Calculated properties

1. Ti22Hf8.5Y3.4O66.1 glass: r²SCAN+rVV10 (remark: a learned potential made the glass) density 5.55 g/cm³
2. amorphous Ge11Se66Te23: r²SCAN+rVV10 (remark: a learned potential made the glass) density 4.63 g/cm³
3. Al16.1Si12.7Y8.6O62.5 glass: r²SCAN+rVV10 (remark: a learned potential made the glass) density 3.40 g/cm³
4. SiS in C2/c: r²SCAN+rVV10 density 2.31 g/cm³, energy above competing phases 129 meV/atom, cohesive energy 4.38 eV/atom [observed: SiS (phase not stated): density 1.85 g/cm³]
5. Ag2Ga2Te3S in C2: r²SCAN+rVV10 density 5.79 g/cm³, energy above competing phases 20 meV/atom, cohesive energy 3.24 eV/atom
6. LiBa3Ta2O5(BO3)2F in Amm2: r2SCAN meta-GGA density 6.10 g/cm³, energy above competing phases 28 meV/atom, cohesive energy 6.54 eV/atom
7. paraelectric PbBi2Ta2O9: r2SCAN meta-GGA density 9.875 g/cm³, mean distance to the nearest neighbour 2.111 Å, lattice constant a 3.918 Å, lattice constant c 24.78 Å, mean distance from the Pb site to its 12 nearest neighbours 2.779 Å [observed: c = 25.4 Å (tetragonal)]
8. AlGeSe in R-3m: r²SCAN+rVV10 density 4.06 g/cm³, energy above competing phases 40 meV/atom, cohesive energy 4.05 eV/atom